First-principles data

compound & space group & system & method & remark & result \\
\hline
Ni0.492Co0.508 & Fm-3m & random alloy & DFT (r2SCAN) & - & mean nearest neighbour distances (Ni–Ni) 2.46 Å; mean nearest neighbour distances (Ni–Co) 2.47 Å; mean nearest neighbour distances (Co–Co) 2.46 Å \\
In3Ga2Bi & Pn-3m & - & DFT (r2SCAN) & elastically unstable & elastic constant (C11) 56.7 GPa; elastic constant (C12) 36.7 GPa; elastic constant (C44) -5.7 GPa \\
a-Dy$_{0.8}$Mg$_{0.2}$O$_{1.4}$/GaN stack & - & - & dielectric-dependent PBE0 & a learned potential made the glass; 4f levels left out & theoretical insulator gap 5.424 eV \\
Y2ScZrP4 & P2/m & - & DFT (r2SCAN) & - & volume 20.6 Å³/atom \\
MnTe(0001) (P6$_3$/mmc) covered by PtGe(101) (Pnma) & - & - & r2SCAN+rVV10 & this method failed a lab check: work of separation & work of separation 1.04 J/m² \\
tetragonal PtFe$_6$Ni$_7$ & P4/mmm & at 4.5 GPa & DFT (PBEsol) & doubtful: the average over energy may be far from the value at the Fermi level itself, and can even change the other way & density of states within about 0.4 eV of the Fermi level 0.933 states/eV per atom \\
Ruddlesden–Popper Sr$_4$Cr$_3$O$_{10}$ & - & - & DFT (r2SCAN) & - & largest atomic moment 1.71 μB; magnetisation 0.00 T; size of the spin polarisation at Fermi level 0.00 % \\
monoclinic SrP$_3$ & C2/m & S atom occupying a P lattice site (S$_{\mathrm{P}}$), site 8j at 0.15 0.25 0.99 & r2SCAN with HSE06 band edges & - & zero phonon line (hole capture at charge 0) 0.55 eV; classical barrier to nonradiative capture (hole capture at charge 0) 0.00 eV \\
hexagonal WBO$_3$ & P6$_3$22 & - & r2SCAN+U & - & net magnetic moment 0.00 μB/atom \\
hexagonal DyZn$_5$ & P6/mmm & - & DFT (r2SCAN) & - & shear modulus 56.8 GPa; Young's modulus 142 GPa; Poisson ratio 0.25; density 8.23 g/cm³; hydrostatic bulk modulus 92.8 GPa; universal anisotropy index 0.18 \\
orthorhombic Ag$_2$Au$_7$Ge$_2$ & Immm & - & DFT (r2SCAN) & - & permittivity at 633 nm (ε1) -16; permittivity at 633 nm (ε2) 17 \\
triclinic SrAgP$_3$O$_9$ & P$\bar{1}$ & - & r2SCAN shifted to the HSE06 gap & - & onset of direct absorption at 1 per μm 5.85 eV; theoretical onset above band gap 0.78 eV; onset of direct absorption at 10 per μm 7.83 eV; direct absorption at 589 nm 0.00 per μm; efficiency of an ideal solar cell 0.5 μm thick by direct absorption 0.0 % \\